Calculations on Cs3PbNp3S8 (R-3m) with r²SCAN+rVV10 yield a volume of the conventional unit cell (hexagonal axes) of 1416 Å³ and a number of atoms in the cell of 45.

Calculations on Hf4 S1 Se9 Ti1 (Cm) with HSE06+D3 yield a volume of the conventional unit cell (30 atoms) of 739.5 Å³.

Calculations on RbClO3 (R3m) with r²SCAN+rVV10 yield a volume of the conventional unit cell (hexagonal axes, Z = 3) of 248.0 Å³.

With SevenNet-l3i5 (machine-learned potential), we obtain for In6AlGaPtO8 (F-43m) a volume of the conventional unit cell (Z = 4) of 1041 Å³ and a volume per atom of 15.31 Å³.